Calculated properties

r2SCAN+rVV10 run on InSbSe4 [P2/m] finished: mean phonon frequency (In) = 112 cm-1, mean phonon frequency (Sb) = 134 cm-1, mean phonon frequency (Se) = 135 cm-1
SevenNet-0 (machine-learned potential) run on MAX-phase Cr2AlC finished: bulk modulus = 179 GPa [experiment: bulk modulus 138 GPa (sound velocities)]